First-principles data

MgNi3B2 (P6222), (10-10) surface; DFT-r2SCAN (remark: on the MgNi side of (10−10), next to Ni); adsorption energy ΔE_ads of CH4 dissociated into neighboring fragments, calculated with r2SCAN -0.92 eV